{"compound": "KPt6AgB2", "space_group": "P6/mmm", "method": "r²SCAN", "field gradient Vzz (K) [×10²¹ V/m²]": 2.79, "field gradient's asymmetry (K)": 0.00, "quadrupole coupling size (K) [MHz]": 4.07, "highest NQR line (K) [MHz]": 2.04, "field gradient Vzz (Ag) [×10²¹ V/m²]": 11.2, "field gradient's asymmetry (Ag)": 0.00}
{"compound": "SrAg2GeSe4", "space_group": "I222", "system": "negative charge carriers (e⁻)", "method": "r2SCAN with spin–orbit coupling", "remark": "The undoped crystal's own electrons and holes change the coefficient by 10 μV/K or more up to 10¹⁹ per cm³ at 600 K and up to 10¹⁹ at 900 K, and the second set's often at heavier doping and lower temperature too. Those values hang on the gap, and on giving electrons and holes the same relaxation time. r2SCAN usually makes a gap too narrow. HSE06 gives these bands a gap of 0.73 eV", "Seebeck coefficient at 900 K (doping 1e+18 per cm³) [μV/K]": -25, "Seebeck coefficient at 900 K (doping 1e+19 per cm³) [μV/K]": -168, "Seebeck coefficient at 900 K (doping 1e+20 per cm³) [μV/K]": -200, "Seebeck coefficient at 900 K (doping 1e+21 per cm³) [μV/K]": -95}